Calculated properties

Formula; Symmetry; Method; ∂Eg/∂p [meV/GPa]; Calculated band gap volume deformation potential [eV]; Calculated hydrostatic deformation potential of the lowest direct gap (dE/d ln V) [eV]; Bulk modulus [GPa]
monoclinic Ta₁₂WO₃₃; C2; r2SCAN; -5.8; 1.10; -1.11; 190